When tribarium tungstate (Ba$_{3}$WO$_{6}$) (space group #148) is calculated with r²SCAN, the vibrational contribution to the entropy at 50 K is 32 J/(mol K), the vibrational contribution to the entropy at 100 K is 90 J/(mol K), the vibrational contribution to the entropy at 200 K is 191 J/(mol K), the vibrational contribution to the entropy at 298 K is 268 J/(mol K), the vibrational contribution to the entropy at 600 K is 425 J/(mol K) and the vibrational contribution to the entropy at 1000 K is 548 J/(mol K).
When C4 Cr4 Gd1 (space group #87) is calculated with PBEsol+DMFT, the electronic specific heat coefficient is 25.578 mJ/(mol K²).
We ran r²SCAN+rVV10 on amorphous Ti$_{0.6}$Nb$_{0.26}$Hf$_{0.14}$O$_{2.13}$ (remark: a learned potential made the glass) and found that its vibrational entropy at 300 K is 2.15 k_B per atom and its zero-point vibrational energy is 73.3 meV per atom.
We ran r²SCAN on Fe2 Pt3 Rh4 (space group #2) and found that its E above hull is 77 meV per atom, its E$_{coh}$ is 5.49 eV atom⁻¹, its DOS(E$_{F}$) is 1.11 per eV per atom, its γ$_{band}$ is 23.49 mJ/(mol K²), its density is 14.55 g/cm3 and its ΔE$_{f}$ with SOC is -0.137 eV atom⁻¹.
We ran r²SCAN on Lu2Ti2O7 (space group C2/m) and found that its Cv (T = 50 K) is 37 J/(mol K), its Cv (T = 100 K) is 92 J/(mol K), its Cv (T = 200 K) is 167 J/(mol K), its Cv (T = 298 K) is 208 J/(mol K), its Cv (T = 600 K) is 253 J/(mol K) and its Cv (T = 1000 K) is 266 J/(mol K).
We ran r²SCAN on Nb5Si3 (space group I4/mcm) and found that its Cv (T = 50 K) is 23.2 J/(mol K), its Cv (T = 100 K) is 84.8 J/(mol K), its Cv (T = 200 K) is 150.4 J/(mol K), its Cv (T = 298 K) is 174.4 J/(mol K), its Cv (T = 600 K) is 192.8 J/(mol K) and its Cv (T = 1000 K) is 196.8 J/(mol K). Experiment gives Nb5Si3 (I4/mcm) a heat capacity of 181.4 J/(mol K) (298.15 K).
When Ti2Pd3Au3 (space group R32) is calculated with r²SCAN, the E above hull is 71 meV per atom, the E$_{coh}$ is 4.45 eV atom⁻¹, the DOS(E$_{F}$) is 0.41 per eV per atom, the γ$_{band}$ is 7.68 mJ/(mol K²), the density is 12.91 g/cm3 and the ΔE$_{f}$ with SOC is -0.474 eV atom⁻¹.
When As1 B2 Sb1 (space group #160) is calculated with GGA-PBEsol, the third-law entropy at 298.15 K is 73.24 J/(mol K).